Calculated properties

Ru6NbSc5 (Immm) by r2SCAN → unit cell volume (24 atoms) 387.8 Å³